PBEsol+DMFT run on Ni4ZrTi2Si4 (#71) finished: electronic specific heat coefficient = 3.85 mJ/(mol K²)